## SbS2 (P21)
AMSET without the carriers' screening of phonons (r2SCAN's bands fitted to HSE06's, with spin-orbit coupling) results
relative contribution of polar optical phonons to hole scattering in the pure crystal at 600 K: 96 %
p-type power factor anisotropy at 600 K (AMSET, best-axis peak over worst-axis value at the same doping): 2.4
peak thermoelectric power factor (PF) for holes along the most favorable axis calculated with AMSET at 600 K: 6.8 μW/(cm K²)
AMSET electrical conductivity at 600 K for a hole concentration of 10¹⁹ cm⁻³: 11 S/cm
hole drift mobility μ computed using AMSET at a carrier density of 10¹⁹ cm⁻³ and 600 K: 7 cm² V⁻¹ s⁻¹

## ZnSb2 (P41212), temperature: 600, bands: hse06, carriers: holes, doping: 19
AMSET without the carriers' screening of phonons (r2SCAN's bands fitted to HSE06's, with spin-orbit coupling) results
relative contribution of polar optical phonons to hole scattering in the pure crystal at 600 K: 86 %
hole POP scattering rate at 600 K (undoped crystal): 12.6 per ps
AMSET electrical conductivity at 600 K for a hole concentration of 10¹⁹ cm⁻³: 117 S/cm
AMSET-predicted Seebeck coefficient α at n_h = 10¹⁹ cm⁻³ and T = 600 K: 354 μV K⁻¹

## CdSb2Te4 (R-3m), temperature: 600, bands: hse06, carriers: holes, doping: 19
AMSET without the carriers' screening of phonons (r2SCAN's bands fitted to HSE06's, with spin-orbit coupling) results
relative contribution of polar optical phonons to hole scattering in the pure crystal at 600 K: 90 %
hole POP scattering rate at 600 K (undoped crystal): 95.9 per ps
AMSET electrical conductivity at 600 K for a hole concentration of 10¹⁹ cm⁻³: 43 S/cm
AMSET-predicted Seebeck coefficient α at n_h = 10¹⁹ cm⁻³ and T = 600 K: 342 μV K⁻¹